[r2SCAN meta-GGA] tetragonal FeRuSi2 (space group P4/mmm): V_zz at the Si nucleus = 0.13 ×10²¹ V/m², Si quadrupolar asymmetry parameter η_Q = 0.47
[r2SCAN meta-GGA] tetragonal YMnPdSi2 (space group I-4m2): V_zz at the Pd nucleus = -1.38 ×10²¹ V/m², Pd quadrupolar asymmetry parameter η_Q = 0.36, magnitude of e²qQ/h at the Pd site = 22.0 MHz, highest-frequency Pd NQR line = 6.45 MHz, V_zz at the Si nucleus = -1.89 ×10²¹ V/m², Si quadrupolar asymmetry parameter η_Q = 0.05
[r2SCAN meta-GGA] monoclinic KCoMnS3 (space group P2_1/m): V_zz at the K nucleus = -1.62 ×10²¹ V/m², K quadrupolar asymmetry parameter η_Q = 0.79, magnitude of e²qQ/h at the K site = 2.36 MHz, highest-frequency K NQR line = 1.30 MHz, V_zz at the Co nucleus = 4.50 ×10²¹ V/m², Co quadrupolar asymmetry parameter η_Q = 0.69
[r2SCAN+U] triclinic Pb2Cu7(AsO4)6 (space group P-1): V_zz at the Pb nucleus = -6.15 ×10²¹ V/m², Pb quadrupolar asymmetry parameter η_Q = 0.06
[r2SCAN meta-GGA] hexagonal BaPt5 (space group P6/mmm): V_zz at the Ba nucleus = 11.0 ×10²¹ V/m², Ba quadrupolar asymmetry parameter η_Q = 0.00, magnitude of e²qQ/h at the Ba site = 63.0 MHz, highest-frequency Ba NQR line = 31.5 MHz
[r2SCAN meta-GGA] Y3Mg3ZnAl2 (space group P-62m): V_zz at the Y nucleus = -5.63 ×10²¹ V/m², Y quadrupolar asymmetry parameter η_Q = 0.86, V_zz at the Mg nucleus = 0.13 ×10²¹ V/m², Mg quadrupolar asymmetry parameter η_Q = 0.73, magnitude of e²qQ/h at the Mg site = 0.623 MHz, highest-frequency Mg NQR line = 0.172 MHz
[r2SCAN meta-GGA] orthorhombic YZr2NiCu2Al3 (space group Amm2): V_zz at the Ni nucleus = -2.56 ×10²¹ V/m², Ni quadrupolar asymmetry parameter η_Q = 0.57, magnitude of e²qQ/h at the Ni site = 10.0 MHz, highest-frequency Ni NQR line = 5.28 MHz, V_zz at the Cu nucleus = -2.10 ×10²¹ V/m², Cu quadrupolar asymmetry parameter η_Q = 0.64
[r2SCAN+U] monoclinic K2MoF5 (space group C2/c): V_zz at the K nucleus = 1.80 ×10²¹ V/m², K quadrupolar asymmetry parameter η_Q = 0.27, magnitude of e²qQ/h at the K site = 2.63 MHz, highest-frequency K NQR line = 1.33 MHz, V_zz at the Mo nucleus = 8.91 ×10²¹ V/m², Mo quadrupolar asymmetry parameter η_Q = 0.28
[r2SCAN meta-GGA] rhombohedral TlInO3 (space group R-3): V_zz at the Tl nucleus = 14.1 ×10²¹ V/m², Tl quadrupolar asymmetry parameter η_Q = 0.00, V_zz at the In nucleus = 4.22 ×10²¹ V/m², In quadrupolar asymmetry parameter η_Q = 0.00, magnitude of e²qQ/h at the In site = 78.7 MHz, highest-frequency In NQR line = 13.1 MHz
[r2SCAN+rVV10] hexagonal Ba2Sr3As3 (space group P6_3/mcm): V_zz at the Ba nucleus = 5.02 ×10²¹ V/m², Ba quadrupolar asymmetry parameter η_Q = 0.00, magnitude of e²qQ/h at the Ba site = 28.6 MHz, highest-frequency Ba NQR line = 14.3 MHz, V_zz at the Sr nucleus = -7.62 ×10²¹ V/m², Sr quadrupolar asymmetry parameter η_Q = 0.63
[r2SCAN+rVV10] K2PbUTe4 (space group P2/m): V_zz at the Pb nucleus = 4.33 ×10²¹ V/m², Pb quadrupolar asymmetry parameter η_Q = 0.44
[r2SCAN meta-GGA] triclinic Na5Bi(P2O7)2 (space group P-1): V_zz at the Bi nucleus = -20.0 ×10²¹ V/m², Bi quadrupolar asymmetry parameter η_Q = 0.40, magnitude of e²qQ/h at the Bi site = 204 MHz, highest-frequency Bi NQR line = 33.5 MHz